- CuK$_{2}$Br$_{3}$ [Pnma]: r2SCAN+rVV10 K root mean square displacement (1D RMSD) at 298 K 0.157 Å, Cu root mean square displacement (1D RMSD) at 298 K 0.169 Å, Br root mean square displacement (1D RMSD) at 298 K 0.146 Å
- RbZn4P3 [P4/mmm]: r2SCAN Rb root mean square displacement (1D RMSD) at 298 K 0.152 Å, Zn root mean square displacement (1D RMSD) at 298 K 0.120 Å, P root mean square displacement (1D RMSD) at 298 K 0.101 Å
- RbKZn2Sb2 [P-3m1]: r2SCAN+rVV10 Rb root mean square displacement (1D RMSD) at 298 K 0.147 Å, K root mean square displacement (1D RMSD) at 298 K 0.145 Å, Zn root mean square displacement (1D RMSD) at 298 K 0.118 Å, Sb root mean square displacement (1D RMSD) at 298 K 0.123 Å
- tetragonal Ru2EuAs2 [I4/mmm, tetragonal]: r2SCAN Eu root mean square displacement (1D RMSD) at 298 K 0.095 Å, Ru root mean square displacement (1D RMSD) at 298 K 0.080 Å, As root mean square displacement (1D RMSD) at 298 K 0.081 Å
- spinel Rh$_{2}$MgO$_{4}$ [Fd$\bar{3}$m]: r2SCAN Mg root mean square displacement (1D RMSD) at 298 K 0.073 Å, Rh root mean square displacement (1D RMSD) at 298 K 0.055 Å, O root mean square displacement (1D RMSD) at 298 K 0.071 Å
- Ga$_{4}$NiY [Cmcm]: r2SCAN Y root mean square displacement (1D RMSD) at 298 K 0.085 Å, Ni root mean square displacement (1D RMSD) at 298 K 0.080 Å, Ga root mean square displacement (1D RMSD) at 298 K 0.094 Å
- Be$_{2}$(AsO$_{4}$)(OH)·2H$_{2}$O [P2$_{1}$/c]: r2SCAN+rVV10 Be root mean square displacement (1D RMSD) at 298 K 0.102 Å, H root mean square displacement (1D RMSD) at 298 K 0.171 Å, As root mean square displacement (1D RMSD) at 298 K 0.088 Å, O root mean square displacement (1D RMSD) at 298 K 0.121 Å
- In$_{2}$Cu$_{2}$O$_{5}$ [Pna2$_{1}$]: r2SCAN Cu root mean square displacement (1D RMSD) at 298 K 0.077 Å, In root mean square displacement (1D RMSD) at 298 K 0.067 Å, O root mean square displacement (1D RMSD) at 298 K 0.077 Å
- HgCuAgSiSe$_{4}$ [I$\bar{4}$]: r2SCAN Ag root mean square displacement (1D RMSD) at 298 K 0.179 Å, Cu root mean square displacement (1D RMSD) at 298 K 0.151 Å, Hg root mean square displacement (1D RMSD) at 298 K 0.172 Å, Si root mean square displacement (1D RMSD) at 298 K 0.100 Å, Se root mean square displacement (1D RMSD) at 298 K 0.120 Å
- alpha-NaFeO2-type potassium bismuth sulfide: r2SCAN+rVV10 K root mean square displacement (1D RMSD) at 298 K 0.127 Å, Bi root mean square displacement (1D RMSD) at 298 K 0.110 Å, S root mean square displacement (1D RMSD) at 298 K 0.107 Å
- Cu$_{3}$AsSe$_{3}$S [Cm]: r2SCAN Cu root mean square displacement (1D RMSD) at 298 K 0.127 Å, As root mean square displacement (1D RMSD) at 298 K 0.093 Å, Se root mean square displacement (1D RMSD) at 298 K 0.103 Å, S root mean square displacement (1D RMSD) at 298 K 0.104 Å
- RhSrTeO$_{6}$ [P$\bar{3}$1c]: r2SCAN Sr root mean square displacement (1D RMSD) at 298 K 0.088 Å, Rh root mean square displacement (1D RMSD) at 298 K 0.067 Å, Te root mean square displacement (1D RMSD) at 298 K 0.067 Å, O root mean square displacement (1D RMSD) at 298 K 0.091 Å
- MgGeTeO6 [P-31c]: r2SCAN Mg root mean square displacement (1D RMSD) at 298 K 0.079 Å, Ge root mean square displacement (1D RMSD) at 298 K 0.059 Å, Te root mean square displacement (1D RMSD) at 298 K 0.054 Å, O root mean square displacement (1D RMSD) at 298 K 0.070 Å
- HfGeSe [P4/nmm]: r2SCAN Hf root mean square displacement (1D RMSD) at 298 K 0.063 Å, Ge root mean square displacement (1D RMSD) at 298 K 0.067 Å, Se root mean square displacement (1D RMSD) at 298 K 0.067 Å
- trigonal WAlInO6 [P-31c, trigonal]: r2SCAN In root mean square displacement (1D RMSD) at 298 K 0.065 Å, Al root mean square displacement (1D RMSD) at 298 K 0.065 Å, W root mean square displacement (1D RMSD) at 298 K 0.056 Å, O root mean square displacement (1D RMSD) at 298 K 0.071 Å
- Al$_{3}$Na$_{4}$Ge$_{3}$O$_{12}$Br sodalite: r2SCAN Na root mean square displacement (1D RMSD) at 298 K 0.132 Å, Al root mean square displacement (1D RMSD) at 298 K 0.084 Å, Ge root mean square displacement (1D RMSD) at 298 K 0.082 Å, O root mean square displacement (1D RMSD) at 298 K 0.109 Å, Br root mean square displacement (1D RMSD) at 298 K 0.157 Å